[SCAN] monoclinic B5CdK3O10 [#14]: unit cell volume = 1033 Å³, number of formula units Z = 4
[DFT-PBEsol] CsW2N6 [Fd-3m]: unit cell volume (72 atoms) = 1207 Å³, volume per atom = 16.76 Å³
[DFT-r2SCAN] monoclinic As4Fe2IrNiTaTi3 [#3]: unit cell volume (Z = 2) = 368.4 Å³
[r²SCAN+rVV10] KCuS [Pnma]: unit cell volume (Z = 4) = 343.1 Å³, volume per atom = 28.59 Å³
[r²SCAN+rVV10] orthorhombic NiPtW2 [#25]: unit cell volume (Z = 1) = 56.63 Å³, volume per atom = 14.16 Å³
[DFT-r2SCAN] triclinic O10SnTa2Te [#1]: unit cell volume (Z = 1) = 166.0 Å³
[r²SCAN-L] orthorhombic InMg2Ru [#44]: unit cell volume = 140.4 Å³, number of formula units Z = 2, volume per atom = 17.55 Å³
[DFT-PBE] hcp Cu [P63/mmc]: unit cell volume (2 atoms) = 24.02 Å³, volume per atom = 12.01 Å³
[DFT-PBEsol] monoclinic CoFe8Mn4Ni [#5] (remark: doubtful: it relaxed to a cell whose proportions differ from the given one's by over 8%): unit cell volume (28 atoms) = 288.8 Å³
[DFT-PBE] monoclinic ordered Sn0.25Ge0.75Se0.25Te0.75 [#8]: unit cell volume = 450.0 Å³, number of atoms in the cell = 16, volume per atom = 28.13 Å³
[r²SCAN+SOC] hexagonal Mo3N [#182]: unit cell volume (8 atoms) = 105.1 Å³, volume per atom = 13.13 Å³
[DFT-PBEsol] trigonal C4MoSi2Ta [#156]: unit cell volume (Z = 1) = 94.72 Å³, volume per atom = 11.84 Å³
[BEEF-vdW] monoclinic PS2Sc3 [#12]: unit cell volume = 219.2 Å³, number of formula units Z = 2, volume per atom = 18.27 Å³
[DFT-r2SCAN] tetragonal Ba3O5Ti [#140]: unit cell volume (Z = 4) = 635.8 Å³, volume per atom = 17.66 Å³
[r²SCAN+rVV10] Sc4Se5 [P-1]: unit cell volume = 394.2 Å³, number of formula units Z = 2
[DFT-PBEsol] tetragonal IrSrTa [#129]: unit cell volume = 149.5 Å³, number of formula units Z = 2